F₂O₄Rb₅Ru (Amm2, #38) by r²SCAN → cell volume (24 atoms) 532.1 Å³
AgBe₂F₆Tl (C2/c, #15) by r²SCAN → cell volume (Z = 4) 565.2 Å³
S₂Sc₂Se (Fddd, #70) by HSE06 → cell volume (80 atoms) 1785 Å³
YbAgGe (P-62m) by r2SCAN0 → cell volume (Z = 3) 178.6 Å³
BBeTi₄ (P4/nbm, #125) by r²SCAN → cell volume (12 atoms) 162.2 Å³
AlHf6Ge13O38(AsO4) (P-1) by r²SCAN → cell volume 1726 Å³, number of formula units Z 2
TlSe-type InTlTe2 (I4/mcm) by PBEsol → cell volume 503.7 Å³, number of formula units Z 4, volume per atom 31.48 Å³
CsTaI3 (P63/mmc) by r²SCAN → cell volume (Z = 2) 390.2 Å³